First-principles data

monoclinic SiAsH (Pm) by hybrid DFT (HSE06) => calculated smallest direct band-gap energy E_g,dir 2.50 eV, calculated band gap with SOC 2.20 eV